DFT results

Compound	Space group	Functional	Result
AgBiMo2O8	I-4	r2SCAN	electron–LO-phonon coupling constant αe 5.07; stabilisation energy of the electron polaron 206 meV; effective LO phonon energy ħω_LO 38 meV
Ba3Si6O12N2	P-3	r2SCAN	electron–LO-phonon coupling constant αe 3.14; stabilisation energy of the electron polaron 155 meV; electron polaron mass 1.0 m₀; hole–LO-phonon Fröhlich coupling αh 6.34; effective LO phonon energy ħω_LO 47 meV